DFT results

hexagonal Laves phase CeOs2 | r2SCAN meta-GGA | cell volume V (Z = 4): 218.6 Å³
Li2Ta2O3Te3 [R3] | MACE-MPA-0 (machine-learned potential) | unit-cell volume (hexagonal axes): 592.0 Å³ | number of formula units Z: 3
CaIr2O5 [P2/m] | r2SCAN meta-GGA | unit-cell volume: 915.2 Å³ | number of formula units Z: 10
As2BIn [R3m] | DFT (PBEsol) | volume of the unit cell (hexagonal axes): 245.0 Å³ | number of atoms in the cell: 12
Ba2PTaO6 [P4/mmm] | r2SCAN meta-GGA | unit cell volume (10 atoms): 136.4 Å³ | volume per atom: 13.64 Å³
C14H16AuS6 [P-1] | r2SCAN+rVV10 | unit cell volume (37 atoms): 414.4 Å³ | volume per atom: 11.20 Å³
Ta3Co [I4/mcm] | DFT (PBE) | unit cell volume: 535.0 Å³ | number of atoms in the cell: 32
CdZnGe [Cmcm] | DFT-LDA (remark: doubtful: this method may have relaxed the cell to another structure than the given one) | unit cell volume: 238.7 Å³ | number of atoms in the cell: 12
PbHg4SeTe4 [R3m] | DFT-LDA | conventional cell volume (hexagonal axes): 1035 Å³ | number of atoms in the cell: 30
CoCr2Se6Tl2 [C2/m] | r2SCAN meta-GGA | unit cell volume (Z = 2): 520.5 Å³ | volume per atom: 23.66 Å³
Cu2GaAlSeS3 [P1] | GAM | unit cell volume: 164.7 Å³ | number of formula units Z: 1
B2 MgY [Pm-3m] | LAK | volume of the unit cell (2 atoms): 56.72 Å³ | volume per atom: 28.36 Å³
ScAlGa2O6 [R3] | SevenNet-l3i5 (machine-learned potential) | unit-cell volume (hexagonal axes): 306.6 Å³ | number of atoms in the cell: 30
ReS2Se2Sn [P3m1] | PBE+D3(BJ) | volume of the conventional unit cell: 125.0 Å³ | number of atoms in the cell: 6 | volume per atom: 20.83 Å³
TiNiSi-type RuScSi | r2SCAN meta-GGA | conventional cell volume: 191.4 Å³ | number of formula units Z: 4
Er2Pd3In [P-3m1] | r2SCAN meta-GGA | unit cell volume (Z = 2): 232.7 Å³